Simulation summary

BiSb3Te6 in R-3m
functional: r2SCAN+rVV10 and r2SCAN
hole Fröhlich parameter α_h: 0.211
polaron binding energy for holes: 3.2 meV
polaron-renormalized hole effective mass: 0.11 m0
mean energy of the longitudinal polar phonons: 15 meV

ordered Sr0.75Ca0.25Te in Cmmm
functional: r2SCAN+rVV10 and r2SCAN
hole Fröhlich parameter α_h: 1.55
polaron binding energy for holes: 35 meV
polaron-renormalized hole effective mass: 0.79 m0
mean energy of the longitudinal polar phonons: 22 meV

Sc5YN6 in C2/m
functional: DFT (r2SCAN)
hole Fröhlich parameter α_h: 0.749
polaron binding energy for holes: 58 meV
polaron-renormalized hole effective mass: 0.54 m0
mean energy of the longitudinal polar phonons: 76 meV

ScCoCa3O6 in R-3c
functional: r2SCAN+U
hole Fröhlich parameter α_h: 3.77
polaron binding energy for holes: 266 meV
polaron-renormalized hole effective mass: 6.4 m0
mean energy of the longitudinal polar phonons: 67 meV

BaC4O4 in I4/mcm
functional: DFT (r2SCAN)
hole Fröhlich parameter α_h: 5.88
mean energy of the longitudinal polar phonons: 41 meV

PbSrSiO4 in P2_12_12_1
functional: DFT (r2SCAN)
hole Fröhlich parameter α_h: 6.35
mean energy of the longitudinal polar phonons: 46 meV

BaTaSbO6 in P-31c
functional: DFT (r2SCAN)
hole Fröhlich parameter α_h: 4.43
polaron binding energy for holes: 262 meV
mean energy of the longitudinal polar phonons: 55 meV

MoCu2O4 in Fddd
functional: DFT (r2SCAN)
hole Fröhlich parameter α_h: 1.35
polaron binding energy for holes: 52 meV
polaron-renormalized hole effective mass: 2.0 m0
mean energy of the longitudinal polar phonons: 38 meV

SnSr4Se5 in I4
functional: r2SCAN+rVV10 and r2SCAN
hole Fröhlich parameter α_h: 3.21
polaron binding energy for holes: 68 meV
mean energy of the longitudinal polar phonons: 20 meV

GaRh2Nb2Sb in I-42d
functional: DFT (r2SCAN)
hole Fröhlich parameter α_h: 0.193
polaron binding energy for holes: 6.4 meV
polaron-renormalized hole effective mass: 0.46 m0
mean energy of the longitudinal polar phonons: 33 meV

Mo3Se2S4 in P3m1
functional: r2SCAN+rVV10 and r2SCAN
hole Fröhlich parameter α_h: 0.021
polaron binding energy for holes: 0.81 meV
polaron-renormalized hole effective mass: 0.89 m0

BeZnS2 in Pna2_1
functional: DFT (r2SCAN)
hole Fröhlich parameter α_h: 1.06
polaron binding energy for holes: 56 meV
polaron-renormalized hole effective mass: 1.3 m0
mean energy of the longitudinal polar phonons: 53 meV

Ga4CdP4S in R3m
functional: DFT (r2SCAN)
hole Fröhlich parameter α_h: 0.348
polaron binding energy for holes: 15 meV
polaron-renormalized hole effective mass: 0.61 m0
mean energy of the longitudinal polar phonons: 42 meV

K2MoO3(SeO3) in P21/c
functional: DFT (r2SCAN)
hole Fröhlich parameter α_h: 11.4
mean energy of the longitudinal polar phonons: 36 meV

Ca4P2Te in I-42d
functional: r2SCAN+rVV10 and r2SCAN
hole Fröhlich parameter α_h: 1.06
polaron binding energy for holes: 35 meV
polaron-renormalized hole effective mass: 0.62 m0
mean energy of the longitudinal polar phonons: 33 meV

InNb3P6O24 in R3
functional: DFT (r2SCAN)
hole Fröhlich parameter α_h: 10.3
mean energy of the longitudinal polar phonons: 87 meV